First-principles data

formula  method  result
monoclinic Ga₂Se₃(010) with a tetragonal IrO₂(100) overlayer  r2SCAN+rVV10  shortest interfacial contact distance 1.84 Å; interfacial dipole energy 1.03 eV
orthorhombic YScO₃(100) with a hexagonal MgB₂(101̄1) overlayer  r2SCAN+rVV10  shortest interfacial contact distance 1.46 Å; interfacial dipole energy 0.61 eV
orthorhombic Gd₃NbO₇(010) with a cubic Cu(100) overlayer  r2SCAN+rVV10  shortest interfacial contact distance 2.14 Å; interfacial dipole energy 0.694 eV
P6/mmm NbB2(10-11) on R-3c InF3(10-14)  r2SCAN+rVV10  shortest interfacial contact distance 2.14 Å; interfacial dipole energy -1.39 eV
trigonal SnSe₂(0001) with a cubic Rh(110) overlayer  r2SCAN+rVV10  shortest interfacial contact distance 2.34 Å; interfacial dipole energy -0.77 eV
monoclinic Al₂O₃(100) with an orthorhombic Sr₂In₂O₅(100) overlayer  r2SCAN+rVV10  shortest interfacial contact distance 1.81 Å; interfacial dipole energy -0.51 eV
tetragonal ZnSiAs₂(110) with a TiSi₂(001) (Fddd) overlayer  r2SCAN+rVV10  shortest interfacial contact distance 2.40 Å; interfacial dipole energy -0.85 eV
tetragonal NiF₂(100) with a cubic V₃Si(100) overlayer  r2SCAN+rVV10  shortest interfacial contact distance 1.94 Å; interfacial dipole energy -1.87 eV
Fm-3m Au(111) on F-43m BeS(100), fit 2  r2SCAN+rVV10  shortest interfacial contact distance 2.38 Å; interfacial dipole energy 0.120 eV
P3221 SiO2(10-10) on Pm-3m Sr3BiN(110)  r2SCAN+rVV10  shortest interfacial contact distance 1.67 Å; interfacial dipole energy 4.86 eV
P4/nmm BaHBr(001) on Fd-3m Si(111)  r2SCAN+rVV10  shortest interfacial contact distance 2.49 Å
cubic CaS(100) with a tetragonal TaMoN(001) overlayer  r2SCAN+rVV10  shortest interfacial contact distance 2.77 Å; interfacial dipole energy 0.391 eV